r2SCAN meta-GGA predicts that BaCa4Rh2 (Ima2, orthorhombic) has a N(E_F) of 0.58 per eV per atom. r2SCAN meta-GGA gives Zr3Fe2Pd2As4 (Pm, monoclinic) a N(E_F) of 0.17 per eV per atom.